{"formula": "Au4 Ba3 Sn4", "sg": "Immm", "case": "(1 1 2) surface", "xc": "DFT (PBEsol)", "remark": "perhaps lowered by a distortion", "surface energy [J/m²]": 0.7}
{"formula": "Ir1 P1 Te1", "sg": "Pbca", "case": "(0 0 1) surface, 12.2 Å film", "xc": "DFT-LDA", "remark": "doubtful: it includes the strain energy of another functional's geometry", "surface energy [J/m²]": 1.0}
{"formula": "Ca2 In8 Ir1", "sg": "P4/mmm", "case": "(1 0 0) surface", "xc": "r2SCAN meta-GGA", "surface energy [J/m²]": 0.8}
{"formula": "NaAgGa2O4", "sg": "P21", "case": "(10-1) surface", "xc": "r2SCAN meta-GGA", "remark": "may be polar", "surface energy [J/m²]": 1.0}
{"formula": "Ag4 Ba3 Sn4", "sg": "Immm", "case": "(0 0 1) surface", "xc": "r2SCAN meta-GGA", "surface energy [J/m²]": 0.6}
{"formula": "Nb2C", "sg": "P-3m1", "case": "(0001) surface", "xc": "r2SCAN meta-GGA", "surface energy [J/m²]": 2.6}
{"formula": "Ag3PO4", "sg": "C2/c", "case": "(001) surface, ending in half a plane of Ag over Ag and O", "xc": "r2SCAN meta-GGA", "surface energy [J/m²]": 0.5}
{"formula": "La1 P2 Pd5", "sg": "Immm", "case": "(1 1 0) surface", "xc": "r2SCAN meta-GGA", "surface energy [J/m²]": 1.1}
{"formula": "Pt1 Sc2 Si1", "sg": "Amm2", "case": "(1 1 0) surface", "xc": "r2SCAN+rVV10", "surface energy [J/m²]": 1.6}
{"formula": "Be1 Ni1", "sg": "P2_13", "case": "(2 1 1) surface, no spin", "xc": "r2SCAN meta-GGA", "surface energy [J/m²]": 2.4}
{"formula": "Br1 Sb1 Sr2", "sg": "R-3m", "case": "(11-20) surface, 9.5 Å film", "xc": "DFT (PBEsol)", "surface energy [J/m²]": 0.6}
{"formula": "orthorhombic KSCN", "case": "(1 0 0) surface", "xc": "r2SCAN meta-GGA", "surface energy [J/m²]": 0.2}
{"formula": "D022 TaNi3", "sg": "I4/mmm", "case": "(1 1 0) surface, no spin", "xc": "r2SCAN meta-GGA", "surface energy [J/m²]": 3.0}
{"formula": "TiRu6Si5", "sg": "Cmmm", "case": "(010) surface, 12.4 Å film", "xc": "PET-OMat-S (machine-learned potential)", "surface energy [J/m²]": 1.6}
{"formula": "Ba1 O6 Ta2", "sg": "Pmma", "case": "(2 0 1) surface, outermost layer a half-occupied layer of O, subsurface TaO", "xc": "r2SCAN meta-GGA", "surface energy [J/m²]": 1.2}
{"formula": "Cd1 Cu2 S4 Si1", "sg": "I-42m", "case": "(1 0 0) surface, 5.4 Å film", "xc": "r2SCAN+SOC", "surface energy [J/m²]": 0.8}
{"formula": "Ag5 Ca2", "sg": "Ibam", "case": "(0 1 0) surface", "xc": "r2SCAN meta-GGA", "surface energy [J/m²]": 0.7}
{"formula": "Li3WO4(OH)", "sg": "P63mc", "case": "(20-21) surface", "xc": "r2SCAN meta-GGA", "surface energy [J/m²]": 0.4}
{"formula": "Ti3B2", "sg": "P4/mbm", "case": "(110) surface, ending in half a plane of Ti over Ti", "xc": "r2SCAN meta-GGA", "surface energy [J/m²]": 2.7}
{"formula": "Bi1 La2 Na1 S1 Se1", "sg": "P-3m1", "case": "(0001) surface", "xc": "r2SCAN+rVV10", "remark": "may be polar", "surface energy [J/m²]": 0.8}
{"formula": "Al2 S2 Te1", "sg": "I4_1md", "case": "(1 0 0) surface", "xc": "r2SCAN+rVV10", "surface energy [J/m²]": 0.7}
{"formula": "Ca1 Co1 O3", "sg": "Pnma", "case": "(1 2 1) surface", "xc": "r2SCAN meta-GGA", "surface energy [J/m²]": 0.9}
{"formula": "RbB2F7", "sg": "C2", "case": "(111) surface", "xc": "r2SCAN meta-GGA", "surface energy [J/m²]": 0.1}
{"formula": "Ba2 Bi1 Ga1 O6", "sg": "Fm-3m", "case": "(3 1 1) surface, another cut", "xc": "r2SCAN meta-GGA", "surface energy [J/m²]": 0.9}
{"formula": "Fe2 Ge2 Th1", "sg": "I4/mmm", "case": "(1 0 1) surface, 3.8 Å film", "xc": "MACE-MPA-0 (machine-learned potential)", "surface energy [J/m²]": 1.4}
{"formula": "BaBi6O4(PO4)4", "sg": "P-1", "case": "(1-10) surface, ending in Bi over O", "xc": "r2SCAN meta-GGA", "surface energy [J/m²]": 0.7}
{"formula": "Al5O8", "sg": "P63mc", "case": "(10-10) surface, ending in half a plane of O over O", "xc": "r2SCAN meta-GGA", "surface energy [J/m²]": 1.3}
{"formula": "Cs2 K6 P3 Rb1", "sg": "Pmmn", "case": "(3 1 0) surface", "xc": "r2SCAN meta-GGA", "surface energy [J/m²]": 0.2}
{"formula": "O4 Si1 Sn1", "sg": "I-4", "case": "(1 0 0) surface", "xc": "r2SCAN meta-GGA", "surface energy [J/m²]": 0.8}
{"formula": "S3 Sb4", "sg": "R-3m", "case": "(11-23) surface", "xc": "r2SCAN+D4", "surface energy [J/m²]": 0.4}
{"formula": "O4 P1 Rh1", "sg": "Cmcm", "case": "(1 1 2) surface", "xc": "r2SCAN meta-GGA", "surface energy [J/m²]": 1.3}
{"formula": "In2 Ir1", "sg": "I4/mcm", "case": "(1 0 1) surface, 4.3 Å film", "xc": "HSE03+SOC", "remark": "doubtful: it includes the strain energy of another functional's geometry", "surface energy [J/m²]": 0.9}